DFT results

Calculations on HfSn3S7Se [R3m, rhombohedral] ((0001) plane strained biaxially by -2.4%) with HSE06 hybrid DFT yield an electron effective mass of 0.38 m₀.
Calculations on CsRbCa2As2 [P4mm, tetragonal] with DFT (PBEsol) yield an electron effective mass of 0.22 m₀.
Calculations on C4H4O2 [P21] with DFT-LDA yield an electron effective mass of 1.86 m₀.
With r2SCAN meta-GGA, we obtain for CaAg(SeO3)2 [C2/c, monoclinic] an electron effective mass of 15.00 m₀.
With r2SCAN+rVV10, we obtain for KTl2TaSe4 [I-42m, tetragonal] an electron effective mass of 1.40 m₀.
With HSE06 hybrid DFT, we obtain for Zn2SnSiSbAs3 [P1, triclinic] an electron effective mass of 0.07 m₀.
With HSE06 hybrid DFT, we obtain for magnesium ditantalate [Amm2, orthorhombic] (remark: doubtful) an electron effective mass of 1.49 m₀.
Calculations on TlZnBe3F9 [P-6c2, hexagonal] with r2SCAN meta-GGA yield an electron effective mass of 0.96 m₀.
With TASK, we obtain for NiAs-type magnesium telluride ((0001) plane strained biaxially by +4.5%) an electron effective mass of 0.32 m₀.
With r2SCAN meta-GGA, we obtain for NaAgZnSnS4 [I-4, tetragonal] an electron effective mass of 0.23 m₀.
With r2SCAN meta-GGA, we obtain for Sr2MnN3 [P-1] an electron effective mass of 2.20 m₀.
With vdW-DF2, we obtain for Cs2InH5 [P4/mmm, tetragonal] an electron effective mass of 0.43 m₀.
With HSE06 with spin–orbit coupling, we obtain for CuHg2GaSe4 [I-4] an electron effective mass of 0.06 m₀.
With r2SCAN meta-GGA, we obtain for Cs3Ga4Al5 [I-4m2, tetragonal] an electron effective mass of 0.40 m₀.
With r2SCAN meta-GGA, we obtain for CaIrO3-type magnesium metagermanate an electron effective mass of 0.31 m₀.
Calculations on Na4Zr2Se3S3 [Cm] with HSE06 hybrid DFT (remark: doubtful) yield an electron effective mass of 0.90 m₀.